Computed values

Within r2SCAN meta-GGA, hexagonal ordered Ge0.5Si0.5 (#187) is found to have a refractive indices for light polarised (across c) of 3.518 and a refractive indices for light polarised (along c) of 3.693.
Within r2SCAN meta-GGA, rhombohedral ordered W0.5Mo0.5O3 (#160) is found to have a refractive indices for light polarised (across c) of 2.342 and a refractive indices for light polarised (along c) of 2.129.
Ag2CuPS4 (I-4) was studied in r2SCAN meta-GGA, where its refractive indices for light polarised (across c) equals 2.721 and its refractive indices for light polarised (along c) equals 2.687.
Within r2SCAN meta-GGA, trigonal ordered MgTe0.8Se0.2 (#156) is found to have a refractive indices for light polarised (across c) of 2.196 and a refractive indices for light polarised (along c) of 2.220.
Within r2SCAN meta-GGA, orthorhombic Y3AlO6 (#36) is found to have a refractive indices for light polarised (along a) of 1.924, a refractive indices for light polarised (along b) of 1.907 and a refractive indices for light polarised (along c) of 1.928.
Within r2SCAN meta-GGA, Ba2ScGaS5 (Cmc21) is found to have a refractive indices for light polarised (along a) of 2.394, a refractive indices for light polarised (along b) of 2.281 and a refractive indices for light polarised (along c) of 2.270.
Within r2SCAN and r2SCAN+rVV10, orthorhombic La3AsS6 (#36) is found to have a refractive indices for light polarised (along a) of 2.459, a refractive indices for light polarised (along b) of 2.468 and a refractive indices for light polarised (along c) of 2.498.
tetragonal Ba5OSe4 (#79) was studied in r2SCAN meta-GGA, where its refractive indices for light polarised (across c) equals 2.168 and its refractive indices for light polarised (along c) equals 2.173.
orthorhombic silver gallium disulfide was studied in r2SCAN meta-GGA, where its refractive indices for light polarised (along a) equals 2.452, its refractive indices for light polarised (along b) equals 2.473 and its refractive indices for light polarised (along c) equals 2.505. In experiments on AgGaS2 (I-42d), the refractive index is 2.34 (single crystal, at 5300 nm, along c, 293 K). In experiments on AgGaS2 (tetragonal (-42m), I-42d), the refractive index is 2.553 (at 633 nm, in the basal plane).
MgZnTeSe (R3m) was studied in r2SCAN meta-GGA, where its refractive indices for light polarised (across c) equals 2.441 and its refractive indices for light polarised (along c) equals 2.356.
Within r2SCAN meta-GGA, MgZnS2 (Pmc21) is found to have a refractive indices for light polarised (along a) of 2.130, a refractive indices for light polarised (along b) of 2.101 and a refractive indices for light polarised (along c) of 2.132.
monoclinic ZnGa2Se2S2 (#5) was studied in r2SCAN meta-GGA, where its refractive indices for light polarised (at θ = 83° from z and φ = 0° from x) equals 2.466, its refractive indices for light polarised (at θ = 7° from z and φ = 180° from x) equals 2.472 and its refractive indices for light polarised (along b) equals 2.478.
Zn2TeSe (Cm) was studied in r2SCAN meta-GGA, where its refractive indices for light polarised (at θ = 4° from z and φ = 0° from x) equals 2.678, its refractive indices for light polarised (along b) equals 2.684 and its refractive indices for light polarised (at θ = 86° from z and φ = 180° from x) equals 2.685.
MgBeTe2 (I-42d) was studied in r2SCAN and r2SCAN+rVV10, where its refractive indices for light polarised (across c) equals 2.447 and its refractive indices for light polarised (along c) equals 2.431.
Within r2SCAN meta-GGA, monoclinic calcium tellurite (#4) is found to have a refractive indices for light polarised (at θ = 67° from z and φ = 0° from x) of 1.769, a refractive indices for light polarised (at θ = 23° from z and φ = 180° from x) of 1.825 and a refractive indices for light polarised (along b) of 1.841.
Within r2SCAN meta-GGA, monoclinic CuGaTeS (#9) is found to have a refractive indices for light polarised (at θ = 68° from z and φ = 0° from x) of 3.094, a refractive indices for light polarised (along b) of 3.106 and a refractive indices for light polarised (at θ = 22° from z and φ = 180° from x) of 3.156.
Within r2SCAN meta-GGA, tetragonal BeCdSi2As4 (#82) is found to have a refractive indices for light polarised (across c) of 3.254 and a refractive indices for light polarised (along c) of 3.307.